First-principles data

r2SCAN+rVV10 predicts that TaNBr2 in Imm2, orthorhombic has a cell volume V of 187.4 Å³ and a number of atoms in the cell of 8. r2SCAN predicts that FeSc4SeS2 in P2/m, monoclinic has a unit cell volume (8 atoms) of 150.3 Å³. r2SCAN gives YbMgSn in P-62m a cell volume of 232.5 Å³ and a number of formula units Z of 3. r2SCAN+rVV10 gives Ti2Na2Sb2O in I4/mmm, tetragonal a cell volume V (Z = 2) of 282.8 Å³. PET-MAD-S 1.6 (machine-learned potential) gives AlB2N3 in P6_3mc, hexagonal a unit cell volume (12 atoms) of 88.91 Å³. PBEsol predicts that copper selenophosphate in P-43m, cubic has a unit cell volume of 161.0 Å³ and a number of formula units Z of 1. r2SCAN+SOC gives LaPtSi (lanthanum platinum silicide) in I4_1md, tetragonal a unit-cell volume of 265.8 Å³ and a number of formula units Z of 4. r2SCAN gives Au2BaSiS3Se in P1, triclinic a unit-cell volume of 204.6 Å³ and a number of atoms in the cell of 8. PBEsol predicts that the Mg-Ti-Ru compound Mg2TiRu2 in I4/mmm, tetragonal has a cell volume V of 158.1 Å³ and a number of formula units Z of 2. r2SCAN+rVV10 gives CuBe2GaTe4 (copper beryllium gallium telluride) in I-4, tetragonal a conventional cell volume of 392.0 Å³ and a number of formula units Z of 2. PBE predicts that CsCr5Te2Se6 in C2/m has a conventional cell volume of 669.2 Å³ and a number of atoms in the cell of 28. PBEsol gives Ca3Fe2Si3O12 in Ia-3d a cell volume V (Z = 8) of 1747 Å³. r2SCAN gives KCuCl2 (potassium copper chloride) in R-3m, rhombohedral a unit cell volume (hexagonal axes, 12 atoms) of 424.1 Å³. r2SCAN predicts that BiErGeO5 in Pbca, orthorhombic has a unit cell volume (64 atoms) of 886.4 Å³ and a volume per atom of 13.85 Å³. MACE-MPA-0 (machine-learned potential) predicts that ordered In0.6Al0.4P in R3m, rhombohedral has a volume of the unit cell (hexagonal axes, 30 atoms) of 724.2 Å³. MACE-MPA-0 (machine-learned potential) gives hexagonal tantalum disilicide a volume of the unit cell (9 atoms) of 130.1 Å³. PET-OMat-S (machine-learned potential) predicts that TiOsFeAl in F-43m has a unit-cell volume (Z = 4) of 216.0 Å³. r2SCAN+rVV10 gives PtGeBr4 in P-1, triclinic a volume of the conventional unit cell of 375.1 Å³, a number of formula units Z of 2 and a volume per atom of 31.26 Å³. SevenNet-0 (machine-learned potential) gives zinc-blende InP in F-43m a cell volume V of 211.4 Å³ and a number of formula units Z of 4. PBE0 gives SbB4N5 in I-4, tetragonal a unit cell volume (20 atoms) of 151.9 Å³ and a volume per atom of 7.595 Å³. r2SCAN gives KCuAl2Se4 (potassium copper aluminum selenide) in I-4, tetragonal a cell volume V of 402.2 Å³ and a number of formula units Z of 2. PET-MAD-S 1.6 (machine-learned potential) gives In5P4As in R3m a unit cell volume (hexagonal axes, 30 atoms) of 787.4 Å³. BEEF-vdW gives manganese germanium diarsenide in I-42d, tetragonal a unit cell volume of 390.7 Å³ and a number of atoms in the cell of 16. PBEsol gives the Ta-Hg compound Ta8Hg in I4/mmm, tetragonal a cell volume V (18 atoms) of 321.4 Å³.